DFT results

Crystal; Symmetry; Theory; Result
monoclinic Ti9AlGa5; Cm; DFT-PBEsol; "unit cell volume (Z = 2) 469.3 Å³; volume per atom 15.64 Å³"
cubic In15AlN16; I-43m; r2SCAN+rVV10; "unit cell volume (64 atoms) 967.0 Å³; volume per atom 15.11 Å³"